* CuCoAl2 in Fm-3m: PET-OMat-S (machine-learned potential) unit cell volume 198.4 Å³, number of formula units Z 4
* KMnBi in P4/nmm: PBE unit cell volume 188.4 Å³, number of atoms in the cell 6
* ordered Sn₀.₂₅Ge₀.₇₅O₂ in C2/m: LDA unit cell volume 232.9 Å³, number of atoms in the cell 24
* Mo in Im-3m: SCAN unit cell volume (2 atoms) 31.14 Å³